Calculated properties

We ran HSE06 with spin-orbit coupling on K₅In₄I₉ (No. 139) and found that its excess of the least direct gap over the band gap by HSE06 with spin-orbit coupling is 0.00 eV and its narrowing of HSE06's band gap by spin-orbit coupling is 0.08 eV.